Calculated properties

Sr₂ZnI₆ (C2/m) was studied in r2SCAN+rVV10, where its avg. NN distance at the Zn site (6 neighbors) equals 2.938 Å.